Computed values

Cs2RbLi2Te2 (P4/nmm) | r²SCAN+rVV10 | unit cell volume (Z = 2): 573.9 Å³ | volume per atom: 40.99 Å³
Tm$_{5}$S$_{7}$ (C2/m, No. 12) | r²SCAN | unit cell volume (Z = 2): 521.8 Å³